Simulation summary

According to r2SCAN with HSE06 band edges, N on O's site in AgAlGe2O6 (C2/c) (site 8f at 0.15 0.46 0.47, in equilibrium with the phases into which the crystal would decompose) (remark: further charges may be stable) has a formation energy for EF in the middle of the band gap of 4.32 eV.
According to r2SCAN with HSE06 band edges, Mo at the vanadium position (Mo_V) in VCu2RbS4 (Ama2, no. 40) (in the growth that favours it most) (remark: further charges may be stable) has a formation energy for EF in the middle of the band gap of 0.20 eV.
At the r2SCAN with HSE06 band edges level, interstitial Si in Hf3SiO8 (I-42m) (in the growth that favours it most) shows a formation energy for EF in the middle of the band gap of 1.92 eV.
According to r2SCAN with HSE06 band edges, Mg at the Lu position (Mg_Lu) in Na2LuMoO8P (Ibca, no. 73) (in the growth that favours it most) (remark: further charges may be stable) has a formation energy for EF in the middle of the band gap of 0.55 eV.